DFT results

Q: What does HSE06 give for MnHf2 (I4/mmm)?
A: The lowest q = 0 optical phonon frequency ν_opt (minus sign if imaginary) is 99.53 1/cm.

Q: What does r²SCAN give for Fe3Sc2Ge (P6_3/mmc)?
A: The stiffness coefficient c11 is 246 GPa, the stiffness coefficient c12 is 71.0 GPa, the stiffness coefficient c13 is 50.3 GPa, the stiffness coefficient c33 is 251 GPa and the stiffness coefficient c44 is 72.4 GPa.

Task: estimate the r2SCAN+rVV10 result for Ga2GeSb (I-42d).
Answer: free-carrier plasma frequency 5.04 eV, √⟨v_F²⟩ 7.18 ×10⁵ m/s, resistivity–mean free path product (ρλ) 15.7 ×10⁻¹⁶ Ω m², minimum plasma energy ħω_p 4.98 eV, largest principal value of ωp 5.16 eV and ρλ along the most favorable axis 15.0 ×10⁻¹⁶ Ω m²

Task: estimate the HSE06 + spin-orbit coupling result for free holes in monoclinic lithium boron nitride.
Answer: largest ratio of power factor to scattering time at room temperature 9.7 ×10¹⁰ W/(m K² s), largest ratio of power factor to scattering time at 600 K 23 ×10¹⁰ W/(m K² s) and largest ratio of power factor to scattering time at 900 K 37 ×10¹⁰ W/(m K² s)

Task: estimate the r2SCAN + spin-orbit coupling result for Co12YB6 (R-3m).
Answer: orbital moment of Y for c-axis magnetisation -0.001 μB

Task: estimate the r²SCAN result for Co4HfB4 (P4_2/n).
Answer: formation energy from the elements -0.4 eV atom⁻¹

Task: estimate the r²SCAN result for LaWGe3 (P63/mmc).
Answer: ħω_p (intraband, unscreened) 3.01 eV, smallest eigenvalue of the unscreened plasma frequency tensor 2.04 eV, lowest volume plasmon energy Ep 16.68 eV, absorptance averaged over the solar spectrum in the opaque limit 48 %, visible transmittance T_vis at a film thickness of 10 nm 20 % and bandwidth of hyperbolic dispersion 0.00 eV

Task: estimate the r²SCAN result for HfCrN (P4/nmm).
Answer: Cr 3d contribution to N(EF) in states per eV per Cr atom 0.79, Hf 5d contribution to N(EF) in states per eV per Hf atom 0.38 and N 2p contribution to N(EF) in states per eV per N atom 0.11

Q: What does HSE06 give for Bi2Gd4O9 (I4/m)?
A: The calculated Eg is 3.5 eV.

Task: estimate the r²SCAN result for Sc4PS3 (I4/mmm).
Answer: visible transmittance T_vis at a film thickness of 10 nm 81 %, bandwidth of hyperbolic dispersion 0.00 eV and mean interband ε″ (800–2500 nm) 12

Task: estimate the r2SCAN+U result for FrNiAsO4 (R-3).
Answer: mean atomic volume 17 Å^3/atom

Task: estimate the r2SCAN+rVV10 shifted to the HSE06 gap result for C12H15ClN2O5 (P-1).
Answer: n (λ = 589 nm, E at 33° to a) 1.50, principal index of refraction at λ = 589 nm with vibration direction 45° from c 1.85 and 589 nm refractive index along an indicatrix axis inclined at 43° to b 2.04